Computed values

Compound	Symmetry	Case	Theory	Remark	Result
Ba6SbP3	I-42d, tetragonal	-	an estimate of the branch point (r²SCAN+rVV10)	-	branch-point energy relative to the valence band maximum 0.43 eV
AgCuHfSe3	Cmcm, orthorhombic	-	DFT-LDA	-	computed lowest direct bandgap 0.162 eV
CdZn4O5	I-4m2, tetragonal	-	r²SCAN with spin–orbit coupling	The undoped crystal's own electrons and holes change the coefficient by 10 μV/K or more up to 10¹⁸ per cm³ at 600 K and up to 10¹⁹ at 900 K, and the second set's often at heavier doping and lower temperature too. Those values, of which some even have their sign reversed, hang on the gap, and on giving electrons and holes the same relaxation time. r2SCAN usually makes a gap too narrow. HSE06 gives these bands a gap of 1.88 eV	undoped a-axis Seebeck coefficient at 600 K -475 uV/K; undoped a-axis Seebeck coefficient at 900 K -304 uV/K; intrinsic c-axis thermopower at 600 K -514 uV/K; intrinsic c-axis thermopower at 900 K -344 uV/K
WMoSi3C5	R3m, rhombohedral	-	SevenNet-l3i5 (machine-learned potential)	-	average volume per atom 11.4 Å^3/atom
RbNaAgBi	P21/m, monoclinic	-	r²SCAN+rVV10	-	Ag–Bi nearest-neighbor distance 2.78 Å; Na–Bi nearest-neighbor distance 3.29 Å; Rb–Ag nearest-neighbor distance 3.50 Å
SrTiVO5	C2/c, monoclinic	-	r²SCAN+U	-	magnitude of the Ti quadrupole coupling constant 50.2 MHz; highest nuclear quadrupole resonance frequency of titanium 10.7 MHz; electric field gradient (EFG) V_zz at vanadium nuclei -4.54 ×10²¹ V/m²; asymmetry parameter of the electric field gradient at V 0.46; magnitude of the V quadrupole coupling constant 5.71 MHz; highest nuclear quadrupole resonance frequency of vanadium 1.20 MHz
Ni21Sn2P4.333B1.667	Fm-3m	random alloy	r²SCAN	-	E_f -0.36 eV/atom
LaOBr (lanthanum oxybromide)	P4/nmm, tetragonal	free holes	HSE06 with spin–orbit coupling	-	peak relaxation-time-normalized power factor at 300 K with S at least 100 μV K⁻¹ in absolute value 12 ×10¹⁰ W/(m K² s)